Calculated properties

formula & space group & theory & result \\
\hline
C12H12HgN6O8 & P-1 & r2SCAN+rVV10 & convex hull distance ΔE$_{hull}$ 385 meV/atom; cohesion energy 4.69 eV atom⁻¹; volumetric mass density 2.46 g/cm³; E$_{form}$ (SOC) -0.257 eV atom⁻¹ \\
AgCs$_2$F$_{12}$Fe$_3$ & #2 & r2SCAN+U & calculated band gap E$_g$ 1.6 eV \\